{"compound": "rhombohedral IrPTe", "space_group": "R3", "method": "HSE06", "magnetic moment per formula unit [μB]": 0.00}
{"compound": "CaCl2F8", "space_group": "P4/mcc", "method": "r2SCAN", "net moment per formula unit [μB]": 0.00}
{"compound": "C6H12PN3", "space_group": "R3m", "method": "r2SCAN", "magnetic moment per formula unit [μB]": 0.00}
{"compound": "cubic Pd6Ca5Ge6", "space_group": "Im-3m", "method": "r2SCAN", "total spin moment [μB/formula unit]": 0.00}
{"compound": "HfGeTe", "space_group": "P4/nmm", "method": "vdW-DF-cx", "magnetic moment per formula unit [μB]": 0.00}
{"compound": "tetragonal CoK2I4", "space_group": "I-42m", "method": "r2SCAN", "net magnetic moment [μB per formula unit]": 3.00}
{"compound": "rhombohedral ZnCo3Sc2", "space_group": "R-3m", "method": "r2SCAN", "magnetic moment per formula unit [μB]": 3.81}
{"compound": "orthorhombic Pd2CaSeO6", "space_group": "Cmmm", "method": "r2SCAN", "net magnetic moment [μB per formula unit]": 0.00}
{"compound": "rhombohedral CrLi3Na2F8", "space_group": "R-3m", "method": "PBE+U", "remark": "another spin order may be lower", "net magnetic moment [μB per formula unit]": 3.00}
{"compound": "monoclinic Fe2Tb2Si2C", "space_group": "C2/m", "method": "r2SCAN", "remark": "4f moments left out", "magnetic moment [μB/formula unit]": 0.00}
{"compound": "tetragonal CoFe4", "space_group": "I4/mmm", "method": "r2SCAN", "total magnetic moment per formula unit [μB]": 12.42}
{"compound": "monoclinic Mg4Mn5As6O24", "space_group": "P21/c", "method": "r2SCAN", "total magnetic moment [μB per formula unit]": 0.00}
{"compound": "tetragonal TiLaMg6", "space_group": "P4/mmm", "method": "PBEsol", "remark": "not the ground state", "total spin moment [μB per formula unit]": 0.88}
{"compound": "orthorhombic ScLaS3", "space_group": "Pnma", "method": "HSE06", "net magnetic moment [μB/formula unit]": 0.00}
{"compound": "NaAlF4", "space_group": "Cmcm", "method": "PBE", "net magnetic moment [μB per formula unit]": 0.00}
{"compound": "orthorhombic RhHf", "space_group": "Cmcm", "method": "PBE", "total magnetic moment [μB/formula unit]": 0.00}